DFT results

Crystal	Symmetry	Method	Result
O₄SiTi	F-43m	MACE-MPA-0+D3(BJ) (machine-learned potential)	conventional cell volume 497.2 Å³; number of atoms in the cell 24
BF₈Sb	Cmcm	r²SCAN+rVV10	conventional cell volume (Z = 4) 512.8 Å³; volume per atom 12.82 Å³
Ge₄PtSTe₄	Cm	rVV10	conventional cell volume 535.9 Å³; number of formula units Z 2
GeSi₈Sn₃	Cm	LDA	conventional cell volume (Z = 2) 584.2 Å³
As₂Se₃	P2₁/c	PBE+D3(BJ)	conventional cell volume 478.8 Å³; number of atoms in the cell 20
Ca₄In₃Mg₆Zn	P1	PBEsol	conventional cell volume 361.4 Å³; number of atoms in the cell 14
ILaO₄Y₂	P4/mmm	MACE-MPA-0 (machine-learned potential)	conventional cell volume (Z = 1) 155.3 Å³
NiPtAl	Pnma	r2SCAN	conventional cell volume (12 atoms) 155.9 Å³
ordered Ga₆Te₂.₅Se₀.₅S₂	P2/m	PBEsol	conventional cell volume 468.9 Å³; number of atoms in the cell 22
Ge₂Si₂TaTi	F222	PBE	conventional cell volume 370.8 Å³; number of formula units Z 4
CdCuTe₃Zn	C2/m	r²SCAN+rVV10	conventional cell volume 704.6 Å³; number of atoms in the cell 24
Zr3Cu4Al2	C2/m	PBEsol	conventional cell volume (Z = 2) 289.2 Å³